SevenNet-l3i5 (machine-learned potential) predicts that AlAs2Ga (#156) has a volume of the conventional unit cell (4 atoms) of 94.83 Å³ and a volume per atom of 23.71 Å³. LDA gives CaLaPd2As2 (P-3m1) a unit cell volume of 123.9 Å³ and a number of formula units Z of 1.